Computed values

Q: What does r²SCAN give for Ca2CuSi3 (Fmmm)?
A: The volume of the conventional unit cell is 969.6 Å³ and the number of atoms in the cell is 48.

Task: estimate the SevenNet-l3i5 (machine-learned potential) result for Y2AsSb (R-3m).
Answer: unit cell volume (hexagonal axes, 12 atoms) 329.7 Å³ and volume per atom 27.47 Å³

Q: What does r²SCAN give for LiEu4(CN2)3I3 (#194)?
A: The unit-cell volume is 670.8 Å³ and the number of formula units Z is 2.

Task: estimate the r²SCAN result for YHf3N3 (#191).
Answer: unit cell volume 232.7 Å³ and number of formula units Z 2

Task: estimate the GGA-PBEsol result for InBP2 (R3m).
Answer: unit cell volume (hexagonal axes, 12 atoms) 214.4 Å³

Task: estimate the PET-OMat-S (machine-learned potential) result for Y2GaSn2 (#71).
Answer: cell volume (Z = 2) 258.2 Å³

Q: What does EAM (force field) give for Co4PtPd2Ni3 (#99)?
A: The volume of the unit cell (10 atoms) is 122.1 Å³.

Task: estimate the r²SCAN result for Al3PtCu4 (#10).
Answer: unit cell volume (Z = 1) 104.6 Å³

Task: estimate the HSE06 result for β-SiC.
Answer: unit cell volume (8 atoms) 82.24 Å³

Task: estimate the r²SCAN result for ZrMo2Mn9 (Cm).
Answer: conventional cell volume (Z = 2) 340.1 Å³

Q: What does PET-OMat-S (machine-learned potential) give for MgNiAsCl (#187)?
A: The unit cell volume (4 atoms) is 86.66 Å³ and the volume per atom is 21.66 Å³.

Q: What does r²SCAN give for ScFe4Ge2 (P42/mnm)?
A: The volume of the unit cell is 198.8 Å³, the number of formula units Z is 2 and the volume per atom is 14.20 Å³.

Q: What does GGA-PBE give for CeNi2Al5 (Immm)?
A: The unit cell volume is 268.2 Å³ and the number of formula units Z is 2.

Task: estimate the vdW-DF result for CoCu3 (#67).
Answer: cell volume V 198.2 Å³ and number of atoms in the cell 16

Q: What does r2SCAN+rVV10 give for CaSnF6 (#225)?
A: The unit cell volume is 593.0 Å³ and the number of formula units Z is 4.

Q: What does GGA-PBEsol give for La2AgAu (#38)?
A: The unit cell volume (Z = 2) is 215.4 Å³ and the volume per atom is 26.92 Å³.

Task: estimate the PBE+D3(BJ) result for WNbSe4 (#187).
Answer: unit cell volume (Z = 1) 122.8 Å³

Task: estimate the r²SCAN result for D022 VPt3.
Answer: volume of the conventional unit cell (Z = 2) 117.9 Å³

Q: What does r2SCAN+rVV10 give for BeHg4S3Te2 (#160)?
A: The cell volume V (hexagonal axes) is 799.0 Å³, the number of formula units Z is 3 and the volume per atom is 26.63 Å³.

Task: estimate the r2SCAN+rVV10 result for CsRbPdCl4 (#47).
Answer: volume of the conventional unit cell 235.8 Å³ and number of formula units Z 1

Task: estimate the GGA-PBEsol result for WMo2Al (Ama2).
Answer: unit cell volume 240.2 Å³, number of atoms in the cell 16 and volume per atom 15.01 Å³

Task: estimate the r²SCAN result for TiPd5Au4 (C2/m).
Answer: unit cell volume (Z = 2) 317.2 Å³

Q: What does GGA-PBEsol give for In2Au3Sb5 (#160)?
A: The unit cell volume (hexagonal axes) is 921.9 Å³ and the number of atoms in the cell is 30.

Q: What does r²SCAN give for ZrTi3As4 (#156)?
A: The unit-cell volume (8 atoms) is 144.6 Å³.